DFT results

Task: estimate the r²SCAN+rVV10 result for amorphous Ge42P8Se31Te19 (remark: a learned potential made the glass; this method failed its lab check; its conductivities tend to be low).
Answer: vibrational thermal conductivity at 100 K in the Allen–Feldman model 0.154 W/m-K, vibrational thermal conductivity at 150 K in the Allen–Feldman model 0.163 W/m-K, vibrational thermal conductivity at 200 K in the Allen–Feldman model 0.167 W/m-K, vibrational thermal conductivity at 250 K in the Allen–Feldman model 0.169 W/m-K, vibrational thermal conductivity at 400 K in the Allen–Feldman model 0.171 W/m-K and vibrational thermal conductivity at 500 K in the Allen–Feldman model 0.172 W/m-K